Computed values

| Compound | Symmetry | Case | Theory | Result |
|---|---|---|---|---|
| Ni2 Sc1 Si2 | #69 | - | DFT (LDA) | average DOS within approximately ±0.4 eV of the Fermi level 0.640 states/eV per atom |
| SrFe2O4 | Ama2 | transition: Néel | r²SCAN fit to orders, mean field | Néel temperature in the mean-field approximation from a fit to the energies of magnetic configurations 1815 K |